DFT results

NbCrN₂ (P6̄m2) by PET-OMat-S (machine-learned potential) -> unit-cell volume 38.93 Å³, number of formula units Z 1
KNa₄Cl₅ (R3̄m) by DFT-PBEsol -> unit-cell volume (hexagonal axes) 705.3 Å³, number of formula units Z 3
BiAl₃O₆ (R3̄) by r²SCAN+rVV10 -> unit-cell volume (hexagonal axes) 678.6 Å³, number of atoms in the cell 60, volume per atom 11.31 Å³
NaAcPb₂S₄ (I4/mmm) by PET-OMat-S (machine-learned potential) -> unit-cell volume 435.2 Å³, number of formula units Z 2
BiAl₂O₃F₃ (P31m) by r²SCAN+D4 -> unit-cell volume 111.1 Å³, number of formula units Z 1
LiZnN (P4₂/mmc) by PET-MAD-S 1.6 (machine-learned potential) -> unit-cell volume (6 atoms) 58.29 Å³, volume per atom 9.716 Å³
BaGa₂GeS₆ (P1) by DFT-HSE06 -> unit-cell volume 239.0 Å³, number of formula units Z 1, volume per atom 23.90 Å³
Na₆O₂ClBr (Cmmm) by MACE-MPA-0 (machine-learned potential) -> unit-cell volume 400.9 Å³, number of formula units Z 2, volume per atom 20.05 Å³